DFT results

Compound  Space group  Functional  Calculated smallest direct gap [eV]
Ta<sub>2</sub>LuYO<sub>8</sub>  I-4  PBE0  7.001